Calculated properties

formula & space group & case & theory & result \\
\hline
FeOSe & P2$_{1}$/c, No. 14 & evaluated at temperature T = 300 K & r²SCAN & cubic forces at classical thermal displacements percent of harmonic 23; four phonon percent of heat carrying phonons scattering 8; tunnelling percent of conductivity 14 \\
TlTmS2 & R-3m & at 300 K & r2SCAN+rVV10 & cubic forces at classical thermal displacements percent of harmonic 20; four phonon percent of heat carrying phonons scattering 22; tunnelling percent of conductivity 5 \\
NaTbGeO$_{4}$ & Pnma, No. 62 & evaluated at temperature T = 600 K & r²SCAN & cubic forces at classical thermal displacements percent of harmonic 22; four phonon percent of heat carrying phonons scattering 10; tunnelling percent of conductivity 19 \\
ScWMoO$_{6}$ & P-31c, No. 163 & evaluated at temperature T = 600 K & r2SCAN+U & cubic forces at classical thermal displacements percent of harmonic 20; four phonon percent of heat carrying phonons scattering 7; tunnelling percent of conductivity 11 \\
erbium(III) phosphate & I4$_{1}$/amd, No. 141 & evaluated at temperature T = 300 K & r²SCAN & cubic forces at classical thermal displacements percent of harmonic 12; four phonon percent of heat carrying phonons scattering 5; tunnelling percent of conductivity 2 \\
CoIn2TeO8 & Cmmm & at 300 K & r2SCAN+U & cubic forces at classical thermal displacements percent of harmonic 15; four phonon percent of heat carrying phonons scattering 7; tunnelling percent of conductivity 6 \\
Cu2CdGeSe3S & Cm & at 300 K & r²SCAN & cubic forces at classical thermal displacements percent of harmonic 22; four phonon percent of heat carrying phonons scattering 14; tunnelling percent of conductivity 3 \\
Pa6NpN12 & R-3 & at 300 K & r²SCAN & cubic forces at classical thermal displacements percent of harmonic 10; four phonon percent of heat carrying phonons scattering 3; tunnelling percent of conductivity 5 \\
cubic calcium difluoride & - & evaluated at temperature T = 600 K & r²SCAN & cubic forces at classical thermal displacements percent of harmonic 28; four phonon percent of heat carrying phonons scattering 21; tunnelling percent of conductivity 11 \\
CoSbS3 & Pnma & at 600 K & r²SCAN & cubic forces at classical thermal displacements percent of harmonic 23; four phonon percent of heat carrying phonons scattering 20; tunnelling percent of conductivity 14 \\
MgIn$_{2}$HfO$_{6}$ & R3, No. 146 & evaluated at temperature T = 300 K & r²SCAN & cubic forces at classical thermal displacements percent of harmonic 16; four phonon percent of heat carrying phonons scattering 4; tunnelling percent of conductivity 3 \\
Li$_{2}$Ag$_{3}$PuO$_{6}$ & C2/m, No. 12 & evaluated at temperature T = 300 K & r²SCAN & cubic forces at classical thermal displacements percent of harmonic 17; four phonon percent of heat carrying phonons scattering 20; tunnelling percent of conductivity 5 \\
CuCr3O8 & C2/m & at 600 K & r2SCAN+U & cubic forces at classical thermal displacements percent of harmonic 23; four phonon percent of heat carrying phonons scattering 28; tunnelling percent of conductivity 29 \\
BaSiTeO$_{6}$ & P-31c, No. 163 & evaluated at temperature T = 300 K & r²SCAN & cubic forces at classical thermal displacements percent of harmonic 11; four phonon percent of heat carrying phonons scattering 4; tunnelling percent of conductivity 3 \\
ZnNi$_{2}$O$_{4}$ & I4$_{1}$/a, No. 88 & evaluated at temperature T = 600 K & r2SCAN+U & cubic forces at classical thermal displacements percent of harmonic 22; four phonon percent of heat carrying phonons scattering 6; tunnelling percent of conductivity 6 \\
PtSnSe & Pca2$_{1}$, No. 29 & evaluated at temperature T = 600 K & r²SCAN & cubic forces at classical thermal displacements percent of harmonic 21; four phonon percent of heat carrying phonons scattering 6; tunnelling percent of conductivity 2 \\
Ba2GaSbO6 & Fm-3m & at 300 K & r²SCAN & cubic forces at classical thermal displacements percent of harmonic 16; four phonon percent of heat carrying phonons scattering 7; tunnelling percent of conductivity 5 \\
matlockite-type calcium chlorofluoride & - & evaluated at temperature T = 300 K & r²SCAN & cubic forces at classical thermal displacements percent of harmonic 16; four phonon percent of heat carrying phonons scattering 13; tunnelling percent of conductivity 7 \\
Ag$_{2}$NiMnO$_{4}$ & P2/m, No. 10 & evaluated at temperature T = 300 K & r2SCAN+U & cubic forces at classical thermal displacements percent of harmonic 16; four phonon percent of heat carrying phonons scattering 18; tunnelling percent of conductivity 1 \\
MgGaRhO$_{4}$ & P4$_{1}$22, No. 91 & evaluated at temperature T = 600 K & r²SCAN & cubic forces at classical thermal displacements percent of harmonic 20; four phonon percent of heat carrying phonons scattering 5; tunnelling percent of conductivity 5 \\
Sr$_{3}$Ga$_{2}$O$_{6}$ & I4/mmm, No. 139 & evaluated at temperature T = 600 K & r²SCAN & cubic forces at classical thermal displacements percent of harmonic 23; four phonon percent of heat carrying phonons scattering 13; tunnelling percent of conductivity 23 \\
barium monouranate & Pbcm, No. 57 & evaluated at temperature T = 300 K & r²SCAN & cubic forces at classical thermal displacements percent of harmonic 16; four phonon percent of heat carrying phonons scattering 11; tunnelling percent of conductivity 12 \\
In5P3S3 & Pmm2 & at 300 K & r2SCAN+rVV10 & cubic forces at classical thermal displacements percent of harmonic 19; four phonon percent of heat carrying phonons scattering 31; tunnelling percent of conductivity 2 \\
Rb2SnSbH & P21/m & at 300 K & r2SCAN+rVV10 & cubic forces at classical thermal displacements percent of harmonic 25; tunnelling percent of conductivity 11 \\